* Ag5SnSb (P4/mmm): SevenNet-0 (machine-learned potential) (remark: doubtful: it relaxed to a cell whose proportions differ from the given one's by over 8%) mean atomic volume 21.5 Å3/atom
* BiScS3 (R3c): DFT (r2SCAN) Fröhlich coupling constant α for electrons 1.91, Eb (electron polaron) 64 meV, hole Fröhlich coupling constant 1.89, polaron binding energy Ep (holes) 64 meV, h⁺ polaron eff. mass 1.6 m_0, average LO phonon energy 33 meV
* Rb3Ce2YTe6 (C2/m), at 600 K: r2SCAN+rVV10 lattice contribution to the thermal conductivity along a within one grain of size 100 nm 1.2 W/m·K, b-axis lattice thermal conductivity of a single 100 nm grain 1.1 W/m·K, c-axis κph within one 100 nm crystallite 0.81 W/m·K
* Cu3Mn3Te8 (R-3m), (0001) surface: DFT (r2SCAN) work function Φ 5.20 eV
* BaPdMoO6 (P312): DFT (r2SCAN) me* (∥ ab) 2.3 m_0
* P-6m2 WC(10-10) on P42/nmc ZrO2(001): r2SCAN+rVV10 with HSE06 band edges (remark: this method failed a lab check: a barrier's change between two metals on one substrate) n-type Schottky barrier height 1.85 eV, p-type Schottky barrier height 3.84 eV
* double perovskite Sr2AlTaO6: r2SCAN with spin–orbit coupling conduction-band spin-splitting constant α 0.00 eV Å
* IrNiGe2 (Pmc2_1): PET-OMat-S (machine-learned potential) lowest optical-branch frequency at the BZ center (negative for an imaginary mode) 86.76 cm⁻¹
* ZrO2 (P42/nmc), interstitial Ar: DD-RSH-CAM transition level (+4/+2) above Ev 2.28 eV, transition level (+4/+2) below Ec 4.38 eV, transition level (+2/0) above Ev 2.85 eV, transition level (+2/0) below Ec 3.81 eV
* BeZnGe2As4 (I-4), +4.5% shear strain between [100] and [001]: DFT (r2SCAN) (remark: without LO-TO splitting) highest phonon wavenumber at q = 0 (without LO–TO splitting) 519 cm⁻¹
* KCrUO6(NO3) (P2_1/c): r2SCAN shifted to the HSE06 gap refractive index n (λ → ∞) 1.84, ε∞ 3.40, n(589 nm) 1.90, birefringence in the long-wavelength limit 0.029, refractive-index anisotropy at 589 nm 0.046, Abbe value 19
* chalcopyrite ZnSnN2, electrons: HSE06 with spin–orbit coupling maximum PF/τ at 300 K 1.3 ×10¹⁰ W/(m K² s), maximum PF/τ at 600 K 3.6 ×10¹⁰ W/(m K² s), maximum PF/τ at 900 K 6.5 ×10¹⁰ W/(m K² s)